## Cs3Te2Se2 (space group P-1)
PBEsol results
unit cell volume (Z = 1): 312.7 Å³
volume per atom: 44.68 Å³

## Bi<sub>2</sub>VAsO<sub>8</sub> (space group I-4)
AM05 results
cell volume: 306.0 Å³
number of formula units Z: 2
volume per atom: 12.75 Å³

## TiPt<sub>7</sub>BeSi (space group I4mm)
r2SCAN results
conventional cell volume (20 atoms): 294.8 Å³

## Si<sub>2</sub>SnGe (space group Cc)
r2SCAN results
unit cell volume: 383.5 Å³
number of atoms in the cell: 16
volume per atom: 23.97 Å³

## VCo2Pt6 (space group Fmmm)
r2SCAN results
conventional cell volume (36 atoms): 509.8 Å³

## Cu<sub>6</sub>SnSi (space group Pmm2)
PET-OMAD-S (machine-learned potential) results
volume of the conventional unit cell: 101.5 Å³
number of atoms in the cell: 8

## Ba2SnWO6 (space group R3)
r2SCAN results
unit cell volume (hexagonal axes, 30 atoms): 507.0 Å³

## Li<sub>3</sub>TaNb<sub>2</sub>Co<sub>3</sub>Al<sub>3</sub> (space group Cc)
SevenNet-0 (machine-learned potential) results
unit-cell volume (Z = 4): 654.8 Å³
volume per atom: 13.64 Å³

## HfGe (space group Cmcm)
MACE-MPA-0 (machine-learned potential) results
unit-cell volume: 147.2 Å³
number of formula units Z: 4

## Pd<sub>3</sub>ZnO<sub>4</sub> (space group Pm-3n)
PBE results
volume of the unit cell: 189.9 Å³
number of formula units Z: 2

## YPt<sub>3</sub>P (space group P4mm)
r2SCAN results
conventional cell volume (Z = 1): 86.75 Å³
volume per atom: 17.35 Å³

## Sm<sub>3</sub>Co<sub>11</sub>B<sub>4</sub> (space group P6/mmm)
r2SCAN results
unit cell volume: 216.5 Å³
number of atoms in the cell: 18
volume per atom: 12.03 Å³